Crystal, Space group, Functional, Remark, Result
orthorhombic Ag2O4S, -, GGA-PBEsol, -, unit-cell volume (Z = 8) 758.8 Å³; volume per atom 13.55 Å³
ScPu2Br6, C2/m, r2SCAN+rVV10, -, cell volume 542.9 Å³; number of formula units Z 2; volume per atom 30.16 Å³
Sc2TiO5, Cmcm, SevenNet-0 (machine-learned potential), -, unit-cell volume (32 atoms) 410.4 Å³; volume per atom 12.82 Å³
O4TiZr, Pmc21, MACE-MPA-0 (machine-learned potential), doubtful, conventional cell volume (12 atoms) 234.1 Å³